## K2HfI2Br4 (I4/mmm)
r2SCAN+rVV10 shifted to the HSE06 gap results
refractive index at 589 nm (across c): 2.01
refractive index at 589 nm (along c): 2.06

## NbAsP (26.7% P) (#109), random substitutional alloy
DFT (r2SCAN) results
volume: 17.1 Å³ per atom

## C4H6ClN3Zn (#14)
hybrid DFT (HSE06) results
calculated band gap: 6.15 eV

## Sc2Co2GeSi (#99)
hybrid DFT (HSE06) results
volume: 15.3 Å³ per atom